Simulation summary

PET-MAD-S 1.6 (machine-learned potential) predicts that Ca6Cu2Au (P-31m) has a cell volume V of 297.4 Å³ and a number of formula units Z of 1.
PBE gives zinc blende HgS a unit cell volume (Z = 4) of 217.6 Å³.
AM05 gives AgHg2GaTe4 (I-42m) a cell volume V of 520.5 Å³ and a number of atoms in the cell of 16.
r²SCAN+rVV10 predicts that KBi2CdO6 (P-1) has a volume of the unit cell (Z = 2) of 372.4 Å³ and a volume per atom of 18.62 Å³.
LDA predicts that SnTi2Se6 (C2/m) has a unit cell volume of 400.8 Å³ and a number of formula units Z of 2.
r²SCAN+U gives LiNiO2 (C2/c) a cell volume V (Z = 4) of 133.4 Å³.
GAM predicts that HfPtNiSi2 (I-4m2) has a conventional cell volume (Z = 2) of 141.0 Å³.
PBEsol predicts that CaSnTeO6 (P312) has a conventional cell volume (9 atoms) of 121.4 Å³.
r2SCAN gives YRe4Si2 (P42/mnm) a volume of the unit cell (Z = 2) of 223.4 Å³.
r²SCAN+rVV10 predicts that Ag3InSb2S6 (R3) has a unit cell volume (hexagonal axes, Z = 3) of 912.2 Å³.
PBE+SOC gives HfTi2N3 (P2/m) a unit cell volume of 124.7 Å³ and a number of formula units Z of 2.
vdW-DF-cx predicts that hexagonal LaBr3 (P63/m) has a unit cell volume of 242.0 Å³ and a number of formula units Z of 2.
vdW-DF gives rock salt VC a conventional cell volume of 74.82 Å³ and a number of atoms in the cell of 8.
r²SCAN+D3(BJ) gives C4H9NS3 (P212121) a volume of the conventional unit cell (Z = 4) of 811.8 Å³.
vdW-DF2 gives NbMoV8Si6 (I-42m) a unit cell volume (32 atoms) of 462.1 Å³.
r²SCAN+D4 predicts that CsLiSeO4 (F-43m) has a volume of the conventional unit cell (Z = 4) of 533.4 Å³.
LDA predicts that Co4SiGe3 (Pm) has a conventional cell volume of 96.86 Å³ and a number of formula units Z of 1.
r2SCAN predicts that K3Nd(PO4)2 (P21/m) has a volume of the conventional unit cell (28 atoms) of 401.2 Å³.
HSE06 predicts that Ti3W3C4 (P3m1) has a unit cell volume of 120.9 Å³, a number of atoms in the cell of 10 and a volume per atom of 12.09 Å³.
HSE06 predicts that RbYRuH6 (F-43m) has a unit-cell volume of 413.3 Å³, a number of formula units Z of 4 and a volume per atom of 11.48 Å³.
HSE12s predicts that TaCoNi2 (Fmmm) has a volume of the unit cell (16 atoms) of 188.9 Å³.
PET-OMat-S (machine-learned potential) predicts that Sn2GeSi5 (Cm) has a cell volume (16 atoms) of 387.7 Å³ and a volume per atom of 24.23 Å³.
r²SCAN+rVV10 gives ZnGaSnSb3 (Imm2) a volume of the conventional unit cell of 363.5 Å³, a number of atoms in the cell of 12 and a volume per atom of 30.29 Å³.
EAM (force field) gives FeCo2Pd5 (Pm) a conventional cell volume of 108.7 Å³ and a number of atoms in the cell of 8.